Simulation summary

r2SCAN+rVV10 predicts that MnTi3S8 (space group R-3m) has a Drude plasma frequency of 0.25 eV, a r.m.s. Fermi speed of 1.94 ×10⁵ m/s, a smallest principal plasma frequency of 0.10 eV and a maximum plasma energy ħω_p of 0.29 eV.

r2SCAN meta-GGA gives YIrGa (space group Pnma) (remark: metallic, and in good metals electrons carry most of the heat) a Pugh's ratio B/G of 3.86, a longitudinal sound velocity of 4.18 km/s, a shear sound velocity of 1.84 km/s, an average elastic wave velocity vm of 2.07 km/s, a Debye temperature of 232 K and a κ_min of 0.62 W/(m·K).

r2SCAN meta-GGA gives barium hexafluorohafnate (space group Cmme) an effective mass of electrons along the crystallographic b axis of 5.9 m0, an electron effective mass along [100] of 6.4 m0 and an electron mass parallel to the c-axis of 15 m0.

HSEsol gives KIF2 (space group P63/mmc) (biaxial ε∥ = +3%, (10-10) plane) a calculated band gap of 2.80 eV.

r2SCAN+rVV10 gives CsAg2IBr2 (space group P21/m) a per-atom electron population of the occupied Br(4p) states of 5.6 and a DOS-weighted average of E − E_VBM over occupied Br 4p states of -1.72 eV.

r2SCAN meta-GGA gives Mg6Ga5 (space group C2/m) a 4s-projected local density of states at the Fermi level per eV per gallium atom of 0.099 and a 4p-projected local density of states at the Fermi level per eV per gallium atom of 0.42.

TASK gives In2Ga4O9 (space group C2/m) a calculated TASK band gap indirectness (E_dir − Eg) of 0.00 eV.

HSE06 hybrid DFT predicts that Tl2Ag2PuSe4 (space group C2/m) has a calculated band gap of 0.88 eV.

r2SCAN+rVV10 with HSE06 band edges predicts that Tb on Ca's site in BaCaMgAsP (space group Cmc21) (in the growth that favours it most) (remark: further charges may be stable) has a formation energy in the +1 charge state with the Fermi level at the valence band maximum of -0.60 eV and a formation energy in the 0 charge state with the Fermi level at the valence band maximum of 0.69 eV.

r2SCAN meta-GGA gives α-zirconium monosilicide (at a temperature of 300 K) a cubic force at classical thermal amplitudes (% of harmonic) of 13, a 100 × τ_4ph⁻¹/τ_total⁻¹ for heat-carrying modes of 2 and a percentage of lattice thermal conductivity from wave-like tunnelling of 0.00.

r2SCAN+U gives vanadium(III) oxide (space group P-1) a heat of formation of -2.48 eV atom⁻¹. In the lab, V2O3 (R-3c) shows a formation enthalpy of -1219.4 kJ/mol (298 K).

r2SCAN+rVV10 gives cubic Ti2C (110) on a monoclinic TiS3 (001) substrate a minimum distance across the interface d_min of 2.29 Å and a dipole-induced potential shift at the interface of -1.13 eV.